Calculated properties

Crystal & System & Theory & Surface energy [J/m2] \\
\hline
fcc Sr & (111) facet, top layer Sr, then Sr & DFT-r2SCAN & 0.3 \\